DFT results

Formula  Symmetry  Case  Theory  Result  experimental value
CsKO4P2  C2, monoclinic  -  r²SCAN  lowest q = 0 optical phonon frequency ν_opt (minus sign if imaginary) -197.6 1/cm; orientationally averaged electronic relative permittivity εr,∞ 2.984; polarization-averaged long-wavelength refractive index 1.728  -
TaW  P4/nmm, tetragonal  -  r²SCAN  imaginary part of the dielectric constant at a wavelength of 633 nm 22  -
PdPt2Si2Y  P-3m1, trigonal  -  r²SCAN  reflectivity at 450 nm 41 %; reflectivity at 550 nm 57 %; reflectivity at 633 nm 64 %; reflectivity at 650 nm 65 %  -
NiO8Re2  P-3m1, trigonal  two-dimensional structure, 1-layer slab  r2SCAN+rVV10  cleavage energy 0.5 J m⁻²  -
Lu3O6Sc  R-3, rhombohedral  -  r²SCAN  energy above the ground-state hull 0.0 meV atom⁻¹; cohesive energy (E_coh) 7.27 eV atom⁻¹; mass per unit volume 8.27 g/cm3  -
Al2LaLi3  P6/mmm, hexagonal  -  r²SCAN  DOS within ~0.2 eV of EF 0.647 states/eV per atom  -
Ta2MnPt9  P4/mmm  -  r²SCAN  total magnetic moment per atom 0.4 μ_B/atom  -
Ca2RhAl3  R-3m  -  PBEsol  lowest q = 0 optical phonon frequency ν_opt (minus sign if imaginary) 115.9 1/cm; phonon-limited basal-plane resistivity at 300 K 22.02 uOhm cm; phonon contribution to the c-axis resistivity at 300 K 17.28 uOhm cm; electron-phonon coupling constant λ 0.345; electronic mean free path ℓ at 300 K 8.254 nm  -
GeTi3  Pm-3m, cubic  -  r²SCAN  interband imaginary permittivity ε″ at 3 eV 12; interband imaginary permittivity ε″ at 5 eV 14  -
α-O2Te  P4_12_12, tetragonal  -  r²SCAN  mean static relative permittivity εs 20.5; average polar optical phonon (POP) energy 58 meV; average phonon energy ⟨ħω⟩ 40 meV  static permittivity 23.4 (single crystal, 298 K)
BrCl5In2Tl2  P1, triclinic  -  PBEsol  hole effective mass (harmonic mean over directions) 0.919 mₑ; G_VRH 4.44 GPa; aggregate Young's modulus Y (VRH) 12.28 GPa; highest zone-center phonon frequency of the computed cell 238.6 1/cm; E_mix (ref. TlInCl3 and TlInBr3, both R3) -0.956 meV atom⁻¹; ν_VRH 0.385  -
skutterudite BaGe12Pt4(211) slab  -  Ge termination above Ge and Ge  r²SCAN  WF 4.5 eV  -
ordered In0.875Ga0.125P  F-43m, cubic  -  r2SCAN+rVV10 and r2SCAN  peak electromechanical coupling k² of the shear thickness mode 0.0 %; largest effective transverse piezoelectric coefficient of a clamped film 0.02 C m⁻²; maximum energy harvesting figure of merit 0 GPa  -
Sn3Ge2Si  Cm  (010) surface, 8.6 Å film, hydrogen-capped  PBEsol  surface electron affinity (EA) 3.6 eV  -
CsH3Li2O3  P2_1/m, monoclinic  -  HSE06  calculated minimum direct band gap 6.15 eV  -
C5CaCo4RuY4  P4_2/m, tetragonal  double counting: fixed, bands: r2scan, kelvin: 600  r2SCAN+DMFT at 600 K with a fixed double counting, paramagnetic  DMFT spectral gap in the paramagnetic state 0.0 eV; max. long-lived local moment mz (DMFT, PM phase) 0.63 μB; largest equal-time local moment along one axis in DMFT 1.50 μB  -
PoRb2Se4  C2/m, monoclinic  -  r2SCAN+rVV10  valence-band separation Ev1 − Ev2 0.61 eV  -
Ag4Au8Ba  I4/mmm, tetragonal  -  r²SCAN  (ρλ)_max (worst transport axis) 21.4 ×10⁻¹⁶ Ω m²  -
BaF8H6  P-62c, hexagonal  -  r²SCAN  valence-band separation Ev1 − Ev2 0.00 eV  -
AlCHf4N4  I4mm, tetragonal  -  r²SCAN  mass per unit volume 11.96 g/cm3; average distance from each atom to its closest neighbor 2.141 Å; a-axis lattice constant 3.179 Å; lattice parameter c 22.23 Å; mean bond length between the Al site and its 6 nearest neighbours 2.165 Å  -
Sn2PbSi  I-42d  -  LDA  calculated electronic band gap 0.0 eV  -
Cs2TlV3F12  P-1  -  r2SCAN+U  CBM effective mass 35.00 mₑ  -
F8Ge2Ti  C2/m, monoclinic  -  r2SCAN+U+rVV10  formation enthalpy -2.8 eV atom⁻¹  -
AgCu  P6/mmm, hexagonal  -  PBEsol  formation enthalpy 0.3 eV atom⁻¹  -